Computed values

formula, symmetry, method, result
Dy2 Ge2 Mg1, "P4/mbm, #127", DFT-r2SCAN, states at the Fermi level per eV per atom of its element (Dy 5d) 0.44; states at the Fermi level per eV per atom of its element (Ge 4s) 0.003; states at the Fermi level per eV per atom of its element (Ge 4p) 0.13
Nb4 O3 Zr9, "P63/mmc, #194", DFT-r2SCAN, states at the Fermi level per eV per atom of its element (Zr 4d) 0.57; states at the Fermi level per eV per atom of its element (Nb 4d) 0.68; states at the Fermi level per eV per atom of its element (O 2p) 0.036
Pd15 Sn4 Ta1, "P4/mmm, #123", DFT-r2SCAN, states at the Fermi level per eV per atom of its element (Ta 5d) 0.19; states at the Fermi level per eV per atom of its element (Pd 4d) 0.096; states at the Fermi level per eV per atom of its element (Sn 5s) 0.004; states at the Fermi level per eV per atom of its element (Sn 5p) 0.22
In1 S6 Ti3, "P-3m1, #164", r2SCAN+rVV10, states at the Fermi level per eV per atom of its element (In 5s) 0.094; states at the Fermi level per eV per atom of its element (In 5p) 0.39; states at the Fermi level per eV per atom of its element (Ti 3d) 0.68; states at the Fermi level per eV per atom of its element (S 3p) 0.069
Au3 Zr5, "P4/mmm, #123", DFT-r2SCAN, states at the Fermi level per eV per atom of its element (Zr 4d) 0.63; states at the Fermi level per eV per atom of its element (Au 5d) 0.088
Y3NiRh2, P4/mmm, DFT-r2SCAN, states at the Fermi level per eV per atom of its element (Y 4d) 0.40; states at the Fermi level per eV per atom of its element (Ni 3d) 0.45; states at the Fermi level per eV per atom of its element (Rh 4d) 0.42
Lu6MoSb2, P-62m, r2SCAN+rVV10, states at the Fermi level per eV per atom of its element (Lu 5d) 0.30; states at the Fermi level per eV per atom of its element (Lu 4f) 0.001; states at the Fermi level per eV per atom of its element (Mo 4d) 0.10; states at the Fermi level per eV per atom of its element (Sb 5s) 0.006; states at the Fermi level per eV per atom of its element (Sb 5p) 0.055
Ca1 Cu1 In5, "P4/mmm, #123", DFT-r2SCAN, states at the Fermi level per eV per atom of its element (Ca 3d) 0.31; states at the Fermi level per eV per atom of its element (Cu 3d) 0.12; states at the Fermi level per eV per atom of its element (In 5s) 0.10; states at the Fermi level per eV per atom of its element (In 5p) 0.32
Co2 Fe3 O24 P6 Sn1, "P1, #1", r2SCAN+U, states at the Fermi level per eV per atom of its element (Co 3d) 1.15; states at the Fermi level per eV per atom of its element (Fe 3d) 0.062; states at the Fermi level per eV per atom of its element (Sn 5s) 0.001; states at the Fermi level per eV per atom of its element (Sn 5p) 0.004; states at the Fermi level per eV per atom of its element (P 3p) 0.003; states at the Fermi level per eV per atom of its element (O 2p) 0.23
Fe1 Pt6 V2, "P-62m, #189", DFT-r2SCAN, states at the Fermi level per eV per atom of its element (V 3d) 1.01; states at the Fermi level per eV per atom of its element (Fe 3d) 0.74; states at the Fermi level per eV per atom of its element (Pt 5d) 0.34
Au1 C2 Ta3, "P63/mmc, #194", DFT-r2SCAN, states at the Fermi level per eV per atom of its element (Ta 5d) 0.42; states at the Fermi level per eV per atom of its element (Au 5d) 0.15; states at the Fermi level per eV per atom of its element (C 2p) 0.083
Hf1 Nb1 Rh6, "P4/mmm, #123", DFT-r2SCAN, states at the Fermi level per eV per atom of its element (Hf 5d) 0.29; states at the Fermi level per eV per atom of its element (Nb 4d) 0.35; states at the Fermi level per eV per atom of its element (Rh 4d) 0.53
V3Ru2Rh, P4/mmm, DFT-r2SCAN, states at the Fermi level per eV per atom of its element (V 3d) 1.41; states at the Fermi level per eV per atom of its element (Ru 4d) 0.68; states at the Fermi level per eV per atom of its element (Rh 4d) 0.55
As2 P1 S3 Y6, "C2/m, #12", DFT-r2SCAN, states at the Fermi level per eV per atom of its element (Y 4d) 0.52; states at the Fermi level per eV per atom of its element (As 4s) 0.004; states at the Fermi level per eV per atom of its element (As 4p) 0.085; states at the Fermi level per eV per atom of its element (P 3p) 0.065; states at the Fermi level per eV per atom of its element (S 3p) 0.069
F1 Si6 Sr10, "I-42m, #121", DFT-r2SCAN, states at the Fermi level per eV per atom of its element (Sr 4d) 0.28; states at the Fermi level per eV per atom of its element (Si 3p) 0.63; states at the Fermi level per eV per atom of its element (F 2p) 0.006
Al1 Mg1 Zr1, "P-62m, #189", DFT-r2SCAN, states at the Fermi level per eV per atom of its element (Zr 4d) 1.30; states at the Fermi level per eV per atom of its element (Al 3p) 0.18